Compound & Space group & Theory & CIE L* & a* value & CIE b* & Chroma in the CIE L*a*b* colour space \\
\hline
Sr2Ga7Sn & P-4m2 & DFT-r2SCAN & 81 & 2 & -4 & 4 \\
tetragonal NbRh3In2 & P4/mmm, No. 123 & DFT-r2SCAN & 79 & 1 & 6 & 6 \\
tetragonal Cu2Ag7 & I4/mmm, No. 139 & DFT-r2SCAN & 94 & 1 & 13 & 13 \\
hexagonal Y3NiGa3Sn2 & P-62m, No. 189 & DFT-r2SCAN & 78 & 0.00 & 1 & 1 \\
Sr2Ir4SnGe3 & P-4m2 & DFT-r2SCAN & 77 & 2 & 2 & 3 \\
monoclinic Y6Bi3SbTe2 & C2/m, No. 12 & r²SCAN+rVV10 & 67 & -2 & -2 & 2 \\
Ag3ZrTe4 & P-43m & r²SCAN+rVV10 & 58 & -4 & -12 & 13 \\
cubic ZrFe4Ni & F-43m, No. 216 & DFT-r2SCAN & 82 & 1 & 6 & 7 \\
cubic ScNiZn3 & Pm-3m, No. 221 & DFT-r2SCAN & 80 & 8 & 10 & 12 \\
Sc2Ni9Cu & P4/mmm & DFT-r2SCAN & 81 & 3 & 2 & 3 \\
Sr2Ir2In3Sn & Cm & DFT-r2SCAN & 74 & 4 & 3 & 5 \\
orthorhombic SrAg2ZnIn & Imm2, No. 44 & DFT-r2SCAN & 90 & -1 & 5 & 6 \\
tetragonal ZnAuTe2 & I-42d, No. 122 & r²SCAN+rVV10 & 42 & -6 & -23 & 24 \\
tetragonal NbAu2Zn & P4/mmm, No. 123 & DFT-r2SCAN & 78 & -2 & 5 & 5 \\
tetragonal ordered Sr0.5Ca0.5 & P4/nmm, No. 129 & DFT-r2SCAN & 89 & -4 & 12 & 12 \\
orthorhombic NbNiCu & Immm, No. 71 & DFT-r2SCAN & 81 & -3 & -5 & 6 \\
orthorhombic Zn5Ga2Al2 & Imma, No. 74 & DFT-r2SCAN & 94 & 0.00 & -1 & 1 \\
tetragonal CaMg2Sn2 & I4/mmm, No. 139 & DFT-r2SCAN & 79 & 0.00 & 6 & 6 \\
monoclinic Y6As3PS2 & C2/m, No. 12 & DFT-r2SCAN & 57 & -1 & -8 & 8 \\
orthorhombic Ir2In3 & Immm, No. 71 & DFT-r2SCAN & 71 & 5 & 9 & 10 \\
orthorhombic Ti2Zn3Ga & Pmm2, No. 25 & DFT-r2SCAN & 72 & 2 & 5 & 6 \\
tetragonal Sc2TaNbGe2 & P-4m2, No. 115 & DFT-r2SCAN & 76 & 2 & 0.00 & 2 \\
tetragonal Hf4Ru5Sn & P4/mmm, No. 123 & DFT-r2SCAN & 74 & 2 & -1 & 2 \\
Ca2Pt2As & Immm & DFT-r2SCAN & 76 & 2 & 14 & 15 \\